Computed values

[r2SCAN + SOC] N1 Ti4 V1 [No. 36]: vanadium orbital moment m_orb for S ∥ c = -0.024 Bohr magnetons, vanadium orbital moment m_orb for S ∥ a = -0.023 Bohr magnetons
[r2SCAN+rVV10] Cs5TaO4F2 [Amm2]: energy above the convex hull = 27 meV atom⁻¹, crystal binding energy relative to isolated atoms = 4.71 eV atom⁻¹, ρ = 5.11 g cm⁻³, formation energy with SOC = -2.598 eV atom⁻¹
[DFT (r2SCAN)] Ni1 Sb9 Zr5 [No. 85], Sb-121 Mossbauer data: mean isomer shift δ with respect to InSb = 0.39 mm/s
[DFT (PBEsol)] Sn4SeS3 [Cm] (remark: doubtful): average high-frequency dielectric constant = 10.14, zero-frequency electronic refractive index (directional average) = 3.185
[DFT (r2SCAN)] As2 Mg1 O6 [No. 162], calculated at 600 K: a-axis lattice thermal conductivity = 11 W m⁻¹ K⁻¹, LTC along the b-axis = 11 W m⁻¹ K⁻¹, phonon thermal conductivity parallel to c = 4.4 W m⁻¹ K⁻¹
[r2SCAN+rVV10] H5 In2 Re1 [No. 107]: valence-band hole effective mass within the ab plane = 0.46 m0, effective hole mass along the crystallographic c axis = 3.3 m0
[SevenNet-l3i5 (machine-learned potential)] ullmannite-type IrBiSe: average volume per atom = 21.7 Å^3/atom
[DD-RSH-CAM] Al1 Cu1 I4 [No. 82]: calculated lowest direct bandgap = 5.121 eV